Calculated properties

1. FePd6Zr (P4/mmm): DFT (PBEsol) electronic mean free path λ at room temperature weighted by contribution to the current 24 nm, current polarization (j_maj − j_min)/(j_maj + j_min) 56 %
2. GeMn2 (P-62m): DFT (PBEsol) electronic mean free path λ at room temperature weighted by contribution to the current 5.1 nm, current polarization (j_maj − j_min)/(j_maj + j_min) 53 %
3. Al8Cr4La (I4/mmm): DFT (PBEsol) electronic mean free path λ at room temperature weighted by contribution to the current 4.0 nm, magnitude of the current spin polarization 0.0 %
4. Fe5Pt (Cmmm): DFT (PBEsol) electronic mean free path λ at room temperature weighted by contribution to the current 41 nm, current polarization (j_maj − j_min)/(j_maj + j_min) 82 %